First-principles data

[r²SCAN+rVV10 shifted to the HSE06 gap] C10H16ClN2S4Sb (space group P-1): principal refractive index at 589 nm (37° from a) = 1.96, principal refractive index at 589 nm (axis inclined 20° to c) = 2.04, refractive index at 589 nm for light polarized at 42° to b = 2.16
[r²SCAN shifted to the HSE06 gap] Sr2Cu3O4Cl2 (space group I4/mmm): refractive index at 589 nm (E ⊥ c) = 2.21, refractive index n_c at 589 nm = 1.73